r2SCAN+rVV10 gives Ba4TiAs4 (space group P-43n) an E_hull of 0.0 meV/atom, a cohesive energy Ec of 4.26 eV atom⁻¹ and a calculated density of 4.89 g/cm³.
r2SCAN+U predicts that Mn3TiO6 (space group P1) has a formation enthalpy of -2.36 eV atom⁻¹.
DFT-PBEsol gives Ag2MnSiSSe3 (space group Cm) an average electron effective mass of 0.78 m0.
M06-SX gives Mg3ZnS3Se (space group P3m1) a calculated VBM–CBM gap of 3.51 eV.
r2SCAN+rVV10 shifted to the HSE06 gap predicts that Ba3Sb2 (space group P-3m1) has a n∞ of 2.96, an electronic contribution to the dielectric constant of 8.75, a real part of the complex refractive index at 589 nm of 3.25, a Δn (long-wavelength limit) of 0.111, a double refraction for 589 nm light of 0.101 and a lowest photon energy with direct absorption coefficient α_dir ≥ 1 μm⁻¹ of 1.14 eV.
r2SCAN+rVV10 with HSE06 band edges predicts that the F_Te defect in SiAsTe3 (space group R-3) (at the allowed chemical potentials that minimize its formation energy) (remark: further charges may be stable) has a ΔEf(q = +1) with the Fermi energy at the VBM of 0.79 eV, a ΔEf(q = 0) with the Fermi energy at the VBM of 1.59 eV, a ΔEf(q = -1) with the Fermi energy at the VBM of 1.79 eV and a ΔEf(q = -3) with the Fermi energy at the VBM of 3.08 eV.
r2SCAN+U gives RaCu2O3 (space group Cmmm) a K0 of 93 GPa.
DFT-r2SCAN predicts that NiV3S6 (space group P-1) has a calculated density of 4.02 g/cm³.
DFT-r2SCAN predicts that Sc4FeCo (space group P4/mmm) has a magnetic moment at the Fe site of 2.18 μ_B and a magnetic moment at the Co site of 1.40 μ_B.
r2SCAN with HSE06 band edges gives the H_i defect in Pr2O2Te (space group I4/mmm) (at the allowed chemical potentials that minimize its formation energy) a defect formation energy E^f for a mid-gap Fermi level of 1.59 eV.
DFT-r2SCAN gives Dy3Ru4Al12 (space group P6_3/mmc) a mean Dy Bader volume of 17.0 Å^3, a mean Ru Bader volume of 35.2 Å^3 and a mean Al Bader volume of 10.3 Å^3.
DFT-r2SCAN predicts that CuV4S8 (space group F-43m) has a Cu–S nearest-neighbor distance of 2.24 Å and a V–S nearest-neighbor distance of 2.32 Å.
DFT-r2SCAN gives Ca2TaIr4Ge3 (space group P-4m2) an Ir–Ge nearest-neighbor distance of 2.47 Å, a Ta–Ir nearest-neighbor distance of 2.55 Å and a Ca–Ge nearest-neighbor distance of 3.15 Å.
DFT-r2SCAN gives LuAgSn (space group P6_3mc) an optical dielectric constant (real part, 633 nm) of 17 and a dielectric loss factor ε″ at 633 nm wavelength of 35.
DFT-r2SCAN predicts that LiPb2SbS4 (space group Imma) has a main component Vzz of the EFG tensor at Li of -0.03 ×10²¹ V/m², a main component Vzz of the EFG tensor at Sb of -7.80 ×10²¹ V/m², an asymmetry parameter η of the Sb EFG tensor of 0.03, an unsigned quadrupole coupling constant (QCC) of Sb of 102 MHz and a highest-frequency Sb NQR line of 30.7 MHz.
r2SCAN with HSE06 band edges gives the Si_Al defect in CaAl4S7 (space group Pmn2_1) (4b (0.12 0.65 0.22), allowed μi giving the lowest defect E_form) a ΔEf(q = +1) with the Fermi energy at the VBM of -1.92 eV, a ΔEf(q = 0) with the Fermi energy at the VBM of 1.68 eV and a ΔEf(q = -1) with the Fermi energy at the VBM of 4.71 eV.
DFT-r2SCAN gives SrMn2C2 (space group I4/mmm) a wavelength of the dip in reflectivity of 410 nm and a reflectance at the local minimum of the reflection spectrum of 27 %.
r2SCAN with spin–orbit coupling gives holes in Zr2SeS3 (space group C2/m) (remark: The undoped crystal's own electrons and holes change the coefficient by 10 μV/K or more up to 10¹⁹ per cm³ at 900 K, and the second set's often at heavier doping and lower temperature too. Those values hang on the gap, and on giving electrons and holes the same relaxation time. r2SCAN usually makes a gap too narrow. HSE06 gives these bands a gap of 1.26 eV) a thermopower S with 1e+18 carriers/cm³ at room temperature of 495 uV/K, a thermopower S with 1e+19 carriers/cm³ at room temperature of 308 uV/K, a thermopower S with 1e+20 carriers/cm³ at room temperature of 172 uV/K and a thermopower S with 1e+21 carriers/cm³ at room temperature of 46 uV/K.
r2SCAN+U and HSE06 predicts that KMn(CO3)F (space group P-6c2) (remark: signs depend on the cell's orientation) has a piezoelectric modulus e22 of -0.15 C/m2.
SevenNet-l3i5 (machine-learned potential) gives the (010) surface of Ru3Pt2Ni (space group Cm) (8.1 Å film) a γ_surf of 2.17 J/m².
DFT-r2SCAN gives anti-Th3P4-type La4Bi3 an avg. spin mag. moment per La (own + induced) of 0.65 μ_B.
DFT-r2SCAN predicts that Al(SO4)F (space group C2/c) has an αe of 2.17, an electron polaron binding energy of 200 meV, an electron polaron effective mass of 0.82 m0, a hole polaron coupling constant (Froehlich alpha) of 5.58 and an effective LO phonon energy ħω_LO of 90 meV.
DFT-r2SCAN predicts that a (110) slab of lithium gallosilicate bromide sodalite (Li4Ga3Si3O12Br) (top layer half a plane of Li2Br, then O, from the bulk band edges) has an E_vac − E_VBM of 8.06 eV.
r2SCAN+rVV10 shifted to the HSE06 gap predicts that MgSnTe2 (space group P3m1) has a calculated blueshift of the absorption onset from the bandgap of 0.12 eV, a lowest photon energy with direct absorption coefficient α_dir ≥ 10 μm⁻¹ of 2.09 eV, a direct contribution to the absorption coefficient at 589 nm of 10 per μm and an ideal solar cell efficiency η (thickness L = 0.5 μm, direct absorption) of 23.9 %.
r2SCAN+U predicts that V(CO3)2 (space group P21/c) (at 600 K) has a phonon thermal conductivity of 2.0 W/m·K, a lattice thermal conductivity κ_pure of isotopically pure material of 2.0 W/m·K, a κL at 100 nm grain size of 1.9 W/m·K, a thermal diffusivity of the lattice of 0.66 mm²/s, an isochoric heat capacity Cv of 3.07 MJ/(m³ K) and a heat-capacity-weighted phonon–phonon linewidth in per cent of frequency of 6.7.
PBEsol+U predicts that CuMnO3 (space group P-1) (remark: without LO-TO splitting) has a highest Γ-point phonon frequency of 679 cm^-1.
DFT-r2SCAN gives MgTa2N4 (space group Cmcm) an E_hull of 89 meV/atom, a cohesive energy Ec of 6.46 eV atom⁻¹, a calculated density of 9.45 g/cm³ and a formation energy with SOC of -1.202 eV atom⁻¹.
r2SCAN+rVV10 predicts that the (100) surface of Sr2SeS (space group P4/mmm) (ending in half a plane of SrSe over SrS, from the bulk band edges) has a conduction band minimum below the vacuum level of 2.35 eV.
DFT-r2SCAN predicts that YPS (space group P4/nmm) has a hyperbolic spectral bandwidth Δ(ħω) of 1.00 eV and an average imaginary part of the interband relative permittivity (800–2500 nm) of 3.7.
r2SCAN+rVV10 predicts that LiTl2InCl6 (space group Fm-3m) has an electron density-of-states effective mass of 0.55 m0, an effective DOS Nc (T = 300 K) of 1e+19 cm⁻³, a spacing of the two lowest CBs of 3.02 eV, an effective mass of holes of 1.7 m0, a m*_DOS,h of 8.1 m0 and a 300 K effective density of valence-band states NV of 5.8e+20 cm⁻³.
r2SCAN+U gives Na2PbNpBr8 (space group P2/m) a Np–Br nearest-neighbor distance of 2.77 Å, a Na–Br nearest-neighbor distance of 2.85 Å and a Pb–Br nearest-neighbor distance of 2.92 Å.
r2SCAN+rVV10 predicts that a randomly mixed alloy of Sb0.75Bi0.25Te (space group P-3m1) has a ΔE_mix of 0.7 meV/atom, an enthalpic interaction parameter of 0.008 eV per shared site, a calculated density of 6.80 g/cm³ and a departure of the cell volume from Vegard's law (positive if larger) of 0.2 %.